Simulation summary

DFT-LDA gives Zn2In2S5 (R3m, no. 160) a volume of the unit cell (hexagonal axes) of 564.0 Å³ and a number of atoms in the cell of 27.
PBE+D3(BJ) predicts that CuBiO3 (R-3c, no. 167) has a cell volume (hexagonal axes, 30 atoms) of 406.6 Å³.
r2SCAN+U gives La4Co3O10 (Fmm2, no. 42) a conventional cell volume of 841.2 Å³ and a number of formula units Z of 4.
PBE0 predicts that Ta4AlC3 (P63/mmc, no. 194) has a cell volume of 203.0 Å³ and a number of atoms in the cell of 16.
PET-OMat-S (machine-learned potential) gives In3GaN4 (P3m1, no. 156) a volume of the unit cell of 240.3 Å³, a number of formula units Z of 2 and a volume per atom of 15.02 Å³.
DFT-LDA predicts that CsZnInCl6 (P312, no. 149) has a cell volume V (9 atoms) of 266.3 Å³.
MACE-MPA-0 (machine-learned potential) predicts that In5GaSb6 (C2/m) has a unit cell volume (24 atoms) of 668.1 Å³ and a volume per atom of 27.84 Å³.
MACE-MPA-0 (machine-learned potential) predicts that IrRu4Ni3 (P2/m) has a unit cell volume of 104.2 Å³, a number of formula units Z of 1 and a volume per atom of 13.02 Å³.
MS0 gives Be2Cd2STe3 (P-4m2, no. 115) a conventional cell volume of 205.5 Å³ and a number of atoms in the cell of 8.
HSE03 gives Cu2CaGeTe4 (I-42m, no. 121) a unit cell volume of 491.6 Å³ and a number of formula units Z of 2.
r²SCAN gives HfZrSiP (P-6m2) a unit cell volume (Z = 2) of 152.9 Å³.
MACE-MPA-0 (machine-learned potential) gives Pd2CdZn6 (P-62m) a volume of the unit cell of 142.1 Å³ and a number of formula units Z of 1.
r²SCAN gives VCoNi2 (I-4m2, no. 119) a cell volume of 88.00 Å³ and a number of formula units Z of 2.
GFN1-xTB (tight binding) predicts that SnGe7Si2 (R3m) has a unit cell volume (hexagonal axes, 30 atoms) of 736.6 Å³ and a volume per atom of 24.55 Å³.
r²SCAN predicts that MgCuIn (F-43m) has a conventional cell volume of 239.7 Å³ and a number of atoms in the cell of 12.
r2SCAN+D4 gives Al2GeSiTe2 (P-3m1, no. 164) a volume of the unit cell of 333.5 Å³ and a number of formula units Z of 2.